First-principles data

Na2Rb3 in Fdd2 | r2SCAN+rVV10 | unit cell volume (40 atoms) 2672 Å³
ZnCdO2 in P3m1 | PET-OMat-S (machine-learned potential) | unit cell volume 175.6 Å³ | number of formula units Z 3 | volume per atom 14.63 Å³
PbSi2CGe2 in P3m1 | GGA-PBEsol | unit cell volume 108.8 Å³ | number of formula units Z 1
CdGePAs in P1 | PET-OMAD-S (machine-learned potential) | unit cell volume (16 atoms) 375.9 Å³ | volume per atom 23.49 Å³
MoWGeSi in P3m1 | PBE+SOC | unit cell volume 62.02 Å³ | number of formula units Z 1
Hg2RaTe3 in Cmcm | r2SCAN+D4 | volume of the conventional unit cell (Z = 4) 832.6 Å³
Ca2ScS3 in P-3m1 | HSE06 hybrid DFT | volume of the unit cell 124.8 Å³ | number of atoms in the cell 6 | volume per atom 20.80 Å³
lead(II) selenide in R-3c | r2SCAN+rVV10 | unit-cell volume (hexagonal axes, Z = 18) 1098 Å³
Li2MgH4 in Cmmm | r2SCAN meta-GGA | cell volume (Z = 2) 142.1 Å³
TiIrCu in P63/mmc | r2SCAN meta-GGA | unit-cell volume 81.84 Å³ | number of formula units Z 2 | volume per atom 13.64 Å³
FeCsO2 in Pnma | r2SCAN meta-GGA | volume of the unit cell (Z = 4) 297.9 Å³
Ti2GeN in R-3m | LAK | conventional cell volume (hexagonal axes, 12 atoms) 159.9 Å³ | volume per atom 13.32 Å³
Cd2STe in R3m | r2SCAN meta-GGA | volume of the unit cell (hexagonal axes) 721.4 Å³ | number of formula units Z 6
PdTa2Si2 in Immm | r2SCAN+SOC | conventional cell volume (Z = 2) 149.9 Å³
ErAuCu4 in F-43m | r2SCAN meta-GGA | unit cell volume 350.8 Å³ | number of formula units Z 4 | volume per atom 14.61 Å³
Al2GaAs2Sb in Cm | GGA-PBEsol | unit cell volume (Z = 2) 304.6 Å³
CrGaMn2S4 in P21/m | r2SCAN meta-GGA | unit-cell volume (Z = 2) 336.3 Å³
monoclinic beta-molybdic oxide | HISS | conventional cell volume 216.6 Å³ | number of formula units Z 4
BiLa4SbS4 in P4/mmm | GGA-PBEsol | cell volume 295.3 Å³ | number of atoms in the cell 10
3R-copper(I) gallium oxide | SCAN | cell volume (hexagonal axes) 131.0 Å³ | number of formula units Z 3
V2ZrHfC2N2 in C2/m | r2SCAN meta-GGA | unit cell volume 346.2 Å³ | number of formula units Z 4
MgS2O7 in P212121 | r2SCAN meta-GGA | cell volume V 527.6 Å³ | number of atoms in the cell 40 | volume per atom 13.19 Å³
C7H7BrSe in Pna21 | r2SCAN+rVV10 | unit cell volume 745.6 Å³ | number of atoms in the cell 64
copper manganese tin sulfide in Aem2 | SevenNet-l3i5 (machine-learned potential) | unit cell volume (32 atoms) 658.6 Å³ | volume per atom 20.58 Å³